Compound & Symmetry & Case & Theory & Remark & Result \\
\hline
molysite (FeCl₃) & No. 148 & at 600 K & r2SCAN+U+rVV10 & - & lattice thermal conductivity 1.6 W/(m K); isotopically pure lattice thermal conductivity 1.6 W/(m K); lattice thermal conductivity in 100 nm grains 1.4 W/(m K); lattice thermal diffusivity 0.92 mm²/s; isochoric heat capacity 1.76 MJ/(m³ K); heat capacity weighted anharmonic linewidth percent of frequency 6.5 \\
MgGeTeO₆ & No. 163 & Te vacancy defect & r2SCAN with HSE06 band edges & further charges may be stable & zero phonon line (hole capture at charge -1) 2.73 eV; relaxation energy (hole capture at charge -1) 1.61 eV; mean phonon energy (hole capture at charge -1) 28 meV; lower bound on the Huang Rhys factor (hole capture at charge -1) 57.0; classical barrier to nonradiative capture (hole capture at charge -1) 0.20 eV; emission peak if radiative (hole capture at charge -1) 1.13 eV \\
MgZn₃Se₄ & No. 215 & Mg-site Al & HSE06 hybrid DFT & - & transition level above valence band (+1/0) 2.61 eV; transition level below conduction band (+1/0) 0.03 eV \\
Cs2WI2Cl4 & I4/mmm & - & HSE06 hybrid DFT & - & calculated band gap 1.39 eV \\